1. Co3Ti2Si in P-3m1: DFT-PBEsol conventional cell volume 71.31 Å³, number of atoms in the cell 6
2. Ti-Pt-Al compound Ti<sub>2</sub>PtAl in P3m1, No. 156: EAM (force field) (remark: doubtful: it relaxed to a cell whose proportions differ from the given one's by over 8%) cell volume V (Z = 1) 66.48 Å³, volume per atom 16.62 Å³
3. niobium tin germanide Nb<sub>12</sub>SnGe<sub>3</sub> in P-1, No. 2: DFT-r2SCAN unit cell volume 576.0 Å³, number of atoms in the cell 32
4. lanthanum gallium nitride La<sub>2</sub>GaN in Cmcm, No. 63: DFT-r2SCAN unit cell volume (Z = 4) 364.6 Å³
5. ScPd2Au in P4/mmm: r2SCAN+rVV10 cell volume (Z = 1) 64.04 Å³
6. Ba2Ag2Cd2S5 in C2/m: r2SCAN+D4 cell volume 533.3 Å³, number of formula units Z 2, volume per atom 24.24 Å³
7. ZrWGe2Si2 in Amm2: PET-OMat-S (machine-learned potential) conventional cell volume (Z = 2) 190.9 Å³
8. Zr6PdTe2 in P-62m: DFT-r2SCAN conventional cell volume (9 atoms) 197.0 Å³
9. Ag<sub>4</sub>TiTeS<sub>3</sub> in Cm, No. 8: DFT-r2SCAN volume of the conventional unit cell (18 atoms) 426.6 Å³, volume per atom 23.70 Å³
10. YCuW2O8 in #2: BEEF-vdW conventional cell volume 162.2 Å³, number of formula units Z 1
11. CrV3N4 in P-6m2: DFT-r2SCAN unit-cell volume (8 atoms) 66.64 Å³, volume per atom 8.330 Å³
12. lutetium digermanate in C2/m, No. 12: MACE-MPA-0+D3(BJ) (machine-learned potential) unit cell volume 297.0 Å³, number of formula units Z 2, volume per atom 13.50 Å³
13. orthorhombic ZnSiN2 in Pna21: DFT-r2SCAN volume of the unit cell (16 atoms) 164.5 Å³, volume per atom 10.28 Å³
14. barium tungsten nitride Ba<sub>2</sub>W<sub>2</sub>N<sub>5</sub> in P2<sub>1</sub>/c, No. 14: HSE06+D3 unit-cell volume 700.6 Å³, number of atoms in the cell 36, volume per atom 19.46 Å³
15. Mn5Pt in P-62m: optB88-vdW unit-cell volume (6 atoms) 68.76 Å³
16. iridium molybdenum telluride IrMo<sub>3</sub>Te<sub>5</sub> in P-1, No. 2: r2SCAN+rVV10 cell volume V (Z = 8) 1786 Å³, volume per atom 24.80 Å³
17. θ-aluminium oxide in C2/m, No. 12: r2SCAN+D3(BJ)-ATM unit cell volume (20 atoms) 186.1 Å³, volume per atom 9.306 Å³
18. SrTiO3 in R-3c: DFT-PBEsol unit-cell volume (hexagonal axes) 354.2 Å³, number of atoms in the cell 30
19. Mg-Sn compound Mg<sub>7</sub>Sn in P-6m2, No. 187: LAK unit cell volume (8 atoms) 180.3 Å³
20. Sr-Ni-Cu compound SrNiCu<sub>2</sub> in R3m, No. 160: DFT-PBEsol unit cell volume (hexagonal axes, 12 atoms) 223.1 Å³
21. Mg-Rh-Pt-Al compound Mg<sub>4</sub>Rh<sub>3</sub>PtAl in I4mm, No. 107: DFT-r2SCAN unit cell volume 273.4 Å³, number of atoms in the cell 18, volume per atom 15.19 Å³
22. InBS3 in R-3: r2SCAN+rVV10 volume of the conventional unit cell (hexagonal axes) 596.4 Å³, number of formula units Z 6, volume per atom 19.88 Å³
23. lead cadmium zinc selenide PbCdZn<sub>2</sub>Se<sub>4</sub> in P3m1, No. 156: DFT-r2SCAN unit cell volume 221.9 Å³, number of formula units Z 1
24. niobium gallium carbide Nb<sub>3</sub>GaC<sub>2</sub> in P6<sub>3</sub>/mmc, No. 194: r2SCAN+SOC unit cell volume (12 atoms) 160.1 Å³